| Compound | Symmetry | Case | Theory | Remark | Result |
|---|---|---|---|---|---|
| Co3FeS4 | P-43m | - | r²SCAN | - | G-modulus 29.6 GPa; Young's modulus 72.7 GPa; Poisson coefficient 0.23; crystal density 4.13 g/cc; bulk modulus B 44.8 GPa; universal elastic anisotropy (A_U) 0.16 |
| a-SiO2 | - | Si-site Ca, mean over sites | r²SCAN | the same calculation in HSE06 failed its lab check; a learned potential made the glass | acceptor ionization energy (0/-1) 2.14 eV; (-1/-2) double acceptor level above the valence band 2.89 eV; (0/-2) transition level above the valence band 2.51 eV |
| Na3VO3S | R3c | - | r²SCAN | - | magnitude of C_Q(V) 6.13 MHz; maximum vanadium nuclear quadrupole resonance (NQR) frequency 1.31 MHz; electric field gradient V_zz at O -1.46 ×10²¹ V/m²; asymmetry parameter of the electric field gradient at O 0.78; magnitude of C_Q(O) 0.902 MHz; maximum oxygen nuclear quadrupole resonance (NQR) frequency 0.247 MHz |
| Cs2LiCu5Se6 | P-4m2 | - | r²SCAN | - | formation enthalpy -0.60 eV atom⁻¹ |
| InTe | R3m | - | r2SCAN+rVV10 | - | elastic constant C11 57.3 GPa; elastic constant C12 18.1 GPa; elastic constant C13 10.8 GPa; elastic constant C33 27.6 GPa; elastic constant C44 9.6 GPa; elastic constant C14 2.7 GPa |
| Mg2VPd9 | P4/mmm | - | r²SCAN | - | partial DOS of V 3d states at E_F per eV and V atom 1.25; partial DOS of Pd 4d states at E_F per eV and Pd atom 0.83 |
| a-WO3 | - | W-site P | HSE | this method failed its lab check; a learned potential made the glass | standard deviation over sites of the 0/-1 transition level above the valence band edge 0.35 eV |
| Sr2Rh5InB2 | P4/mbm | - | r²SCAN | - | plasma frequency 3.52 eV; root-mean-square Fermi velocity 4.57 ×10⁵ m/s; bulk resistivity × electron mean free path 19.9 ×10⁻¹⁶ Ω m²; lowest free-carrier plasma energy 3.52 eV; ω_p,max 3.53 eV; product of bulk resistivity and mean free path (ρ_0λ) along the optimal axis 18.7 ×10⁻¹⁶ Ω m² |
| V4CH3 | R-3m | - | r²SCAN | - | per-atom electron population of the occupied V(3d) states 4.0; mean energy of the filled vanadium 3d states measured from the Fermi level -2.18 eV; per-atom electron population of the occupied C(2p) states 3.3; mean energy of the filled carbon 2p states measured from the Fermi level -4.63 eV; per-atom electron population of the occupied H(1s) states 1.2; mean energy of the filled hydrogen 1s states measured from the Fermi level -7.19 eV |
| YCr2Si2C | P4/mmm | - | r²SCAN | - | reflectance at 450 nm 46 %; reflectance at 550 nm 48 %; reflectance at 633 nm 44 %; reflectance at 650 nm 46 % |
| CePt2Zn | P63/mmc | - | r²SCAN | - | g(E_F) 1.19 per eV per atom |
| InGa2B2Bi5 | R3m | on the lattice of InGa2B2Sb5 | GGA-PBEsol | without LO-TO splitting | highest phonon wavenumber at q = 0 (without LO–TO splitting) 513 1/cm |